Simulation summary

Calculations on Fe2Pt (Immm) with r2SCAN + SOC yield a net spin magnetization of 1.87 T. With hybrid DFT (HSE06), we obtain for Li2SnP2O7 (P-1) a calculated minimum vertical gap between the valence and conduction bands of 5.40 eV, a calculated band gap including spin-orbit coupling of 5.32 eV and a calculated SOC-corrected minimum direct gap of 5.36 eV. With an independent-particle absorption spectrum (r2SCAN+rVV10, shifted to HSE06's gap), we obtain for Sb3AsS6 (Pmc2_1) a maximum theoretical power conversion efficiency (PCE) of a solar absorber layer 30 nm thick of 11.7 %, a calculated offset of the absorption edge above Eg of 0.19 eV, a double refraction for 589 nm light of 1.234 and an optical constant n at 589 nm of 3.99. With DFT (r2SCAN), we obtain for Cs3Sr2CeO6 (C2/m) a V/N of 20.5 A^3/atom.